Cs$_{2}$ZrO$_{3}$ (Cmcm) (temperature: 300) was studied in self-consistent phonons (a learned potential corrected by r²SCAN, on DFT's structure as the potential relaxed it when warm), where its lowest static mode wavenumber in the superlattice at 300 K from SCPH using an r2SCAN-corrected machine-learned force field equals 24 cm⁻¹, its static ω of the softest cell-doubling phonon (T = 300 K, SCPH, r²SCAN-corrected ML potential) equals 26 cm⁻¹, its lowest static optical phonon frequency at Γ (SCPH, r²SCAN-corrected potential, 300 K) equals 47 cm⁻¹, its anharmonicity measure σ at 300 K from SCPH with an r2SCAN-corrected potential equals 0.23, its SCPH lattice vibrational free energy at 300 K (r2SCAN-corrected machine-learned force field) equals -11.3 meV atom⁻¹ and its S$_{vib}$ (300 K, SCPH, r2SCAN-corrected MLIP) equals 195.0 J/(mol K).